Simulation summary

Calculations on CaLaY2Ru [P4/mmm] with r²SCAN yield a wavelength (dip in reflectance) of 520 nm and a reflectance (dip in reflectance) of 43 %.
With r²SCAN, we obtain for BaPdZnSn2 [I-4m2] a states at Fermi level with spin-orbit coupling of 0.37 per eV per atom.
Calculations on ordered Sr₀.₅Ca₀.₅Pd₂ [F4̄3m, no. 216] with r²SCAN yield a states at the Fermi level of 0.44 per eV per atom.
With r²SCAN+U and HSE06, we obtain for MnV(P2O7)2 [P1] (remark: signs depend on the cell's orientation) a piezoelectric strain coefficient (d31) of -1.3 pC/N, a piezoelectric strain coefficient (d32) of -0.4 pC/N, a piezoelectric strain coefficient (d33) of -0.1 pC/N, a piezoelectric strain coefficient (d34) of -0.5 pC/N, a piezoelectric strain coefficient (d35) of 1.8 pC/N and a piezoelectric strain coefficient (d36) of 0.5 pC/N.
With HSE, we obtain for YCoZn₄ [F4̄3m, no. 216] a theoretical band gap of 0.00 eV.
With r²SCAN, we obtain for the (100) surface of IrSb2 [P21/c] a surface ionization energy of 4.81 eV.
Calculations on holes in ZnMoO₄ [P1̄, no. 2] with r²SCAN+SOC (remark: The holes are so heavy that they may hop rather than move in bands, which the calculation assumes) yield a Seebeck coefficient at 900 K (doping 1e+18 per cm³) of 817 μV/K, a Seebeck coefficient at 900 K (doping 1e+19 per cm³) of 619 μV/K, a Seebeck coefficient at 900 K (doping 1e+20 per cm³) of 420 μV/K and a Seebeck coefficient at 900 K (doping 1e+21 per cm³) of 223 μV/K.
Calculations on LiPbCrCl6 [P-31c] with r²SCAN+U yield an electron mass (in the ab plane) of 3.2 m_e and an electron mass (along c) of 2.0 m_e.
With HSE, we obtain for a neutral V_As center (site 1 of 2) in Ca₈As₅S [I4̄, no. 82] (28-site supercell, all Δμ = 0 relative to the elemental phases) (remark: doubtful: it includes the strain energy of another functional's geometry) a defect formation energy of 1.06 eV.
Calculations on PaAsSe [I4/mmm, no. 139] with r²SCAN yield an energy of formation of -1.32 eV/atom.
With HSE, we obtain for Rb2InAlF6 [Fm-3m] a theoretical band gap of 5.23 eV.
With r²SCAN, we obtain for Hf4CuN2 [Cmcm] a quadrupole coupling size (N) of 0.242 MHz and a highest NQR line (N) of 0.238 MHz.
With r²SCAN+rVV10, we obtain for Na₂MoO₂F₄·H₂O [P2₁2₁2₁, no. 19] an effective density of valence states at 300 K of 1.3e+21 per cm³ and a distance to the next valence band of 0.00 eV.
With r²SCAN+rVV10, we obtain for PbInBr₂F [Pmmn, no. 59] an electron mass within layers of 0.44 m_e, an electron density of states mass of 0.60 m_e, an effective density of conduction states at 300 K of 1.2e+19 per cm³, a distance to the next conduction band of 0.00 eV, a hole mass of 0.74 m_e and a hole mass within layers of 0.54 m_e.
Calculations on GaBi₃SeTe₅ [Pm, no. 6] with r²SCAN+rVV10 yield a volume of 32.5 Å³/atom.
Calculations on CoPtNi [P6̄m2, no. 187] with MACE-MPA-0 (machine-learned potential) yield a volume of 12.8 Å³/atom.
With r²SCAN, we obtain for the (111̄) facet of CaMg₅Se₆ [C2/m, no. 12] (terminated by Se over 2 Mg) a surface energy of 0.64 J/m2.
With r²SCAN with HSE06 band edges, we obtain for a Fᵢ center in SrZrF₆ [Cmme, no. 67] a transition level above valence band (+1/0) of 0.88 eV, a transition level below conduction band (+1/0) of 7.84 eV, a transition level above valence band (0/-1) of 2.94 eV and a transition level below conduction band (0/-1) of 5.78 eV.
Calculations on Y2Si(PO4)2(P2O7) [P21212] with r²SCAN yield a distance to the next valence band of 0.00 eV.
Calculations on NaAgCu₂F₈ [I4̄, no. 82] with r²SCAN yield a hole mass (in the ab plane) of 1.6 m_e.
With r²SCAN, we obtain for CsTbS₂ [P6₃/mmc, no. 194] an electrons' distance to the next band at their edge of 0.58 eV, a holes' least distance to the next band, among the states near their edge of 0.00 eV, a hole mass in the lightest direction of 0.95 mₑ, a hole mass in the heaviest direction of 6.72 mₑ, a distance from the holes' edge to the other spin's of 0.00 eV and a holes' distance to the next band at their edge of 0.00 eV.
With Boltzmann equation in r²SCAN, we obtain for Ba₇Th(BO₃)₆ [R3̄, no. 148] (temperature: 300) a mean width of the phonons, as a share of their frequency, at 300 K by the Boltzmann equation in r2SCAN of 9.02 %.
Calculations on TiTaFe2 [P4/mmm] with r²SCAN yield an energy of formation of -0.14 eV/atom.
With PET-OMat-S+D3(BJ) (machine-learned potential), we obtain for Sc₂In₂AlN₅ [R3̄m, no. 166] a lowest optical phonon at the zone centre (negative if imaginary) of 91.62 cm⁻¹, a mean lattice thermal conductivity at 300 K of 8.496 W/(m K), a lattice thermal conductivity across the c axis at 300 K of 9.091 W/(m K), a lattice thermal conductivity along the c axis at 300 K of 7.307 W/(m K) and a mean lattice thermal conductivity at 300 K with a single isotope of each element of 8.503 W/(m K).